Computed values

BiOAt in #166 by r2SCAN+rVV10 => hole mass in the heaviest direction 5.66 mₑ, holes' distance to the next band at their edge 0.00 eV, electrons' least distance to the next band, among the states near their edge 1.74 eV, holes' least distance to the next band, among the states near their edge 0.00 eV, mean hole mass within the layers 0.64 mₑ
ThMg2Ge2 in P-3m1 by r2SCAN+rVV10 => hole mass in the heaviest direction 0.51 mₑ, holes' distance to the next band at their edge 0.00 eV, electrons' least distance to the next band, among the states near their edge 1.02 eV, holes' least distance to the next band, among the states near their edge 0.00 eV, mean mass of the heavier carrier 0.45 mₑ, contrast between the electrons' and the holes' directions 1.0